Zn$_{2}$Hg$_{3}$CdSe$_{6}$ in P1 | DFT-HSE06 (remark: doubtful: it includes the strain energy of another functional's geometry) | energy of mixing from Cd2ZnSe3 and Hg2ZnSe3 in the Imm2 structure: 0.385 meV/atom